PBEsol+U gives AgAlO4Zn2 (I-42m) a hole conductivity effective mass (directional harmonic mean) of 2.066 m_e.
r²SCAN predicts that CaNa3O6Tl2 (C2/m) has a net magnetic moment μ of 0.08 μB per atom.
r2SCAN+rVV10 predicts that PSbSr3 (Pnma) has an energy above the convex hull of 0.0 meV/atom, a cohesive energy of the solid of 3.71 eV atom⁻¹, a crystal density of 3.82 g cm⁻³ and a formation energy E_f calculated with spin–orbit coupling (SOC) of -1.278 eV atom⁻¹.
r2SCAN with HSE06 band edges predicts that a missing sulfur atom (v_S) in AsFeS (P21/c) (growth conditions most conducive to defect formation) has an E_form at the VBM (q = +1) of 2.47 eV, an E_form at the VBM (q = 0) of 3.07 eV, an E_form at the VBM (q = -1) of 3.82 eV and an E_form at the VBM (q = -2) of 5.01 eV.
r²SCAN gives CrW8 (I4/mmm) a shortest W–Cr distance of 2.69 angstrom and a nearest-neighbour spacing d(W–W) of 2.71 angstrom.
r2SCAN with spin–orbit coupling predicts that half-Heusler NiSnTh (remark: The undoped crystal's own electrons and holes change the coefficient by 10 μV/K or more up to 10¹⁹ per cm³ at 300 K, up to 10²⁰ at 600 K and up to 10²⁰ at 900 K, and the second set's often at heavier doping and lower temperature too. Those values, of which some even have their sign reversed, hang on the gap, and on giving electrons and holes the same relaxation time. HSE06 gives these bands a gap of 0.20 eV) has an undoped Seebeck coefficient at 300 K in the density-of-states scattering model of 180 uV/K, an undoped Seebeck coefficient at 600 K in the density-of-states scattering model of 73 uV/K and an undoped Seebeck coefficient at 900 K in the density-of-states scattering model of 26 uV/K.
HSE06 gives Ca4LiNaO2Sb2 (P2/m) a HSE06 hole complexity factor of 1.5, a hole mass mh along the lowest-mass direction with the HSE06 hybrid functional of 0.15 m_e, a maximum effective mass of holes over all directions with the HSE06 hybrid functional of 0.99 m_e, a HSE06 minimum direct VB1–VB2 splitting near the VBM of 0.11 eV, an assured hole complexity factor calculated with the HSE06 hybrid functional of 1.5 and an assured hole density-of-states effective mass (HSE06) of 0.43 m_e.
LDA predicts that ZrRu2Sn (Fm-3m) (+0.5% biaxial strain in the (001) plane) has a calculated band gap of 0.00 eV.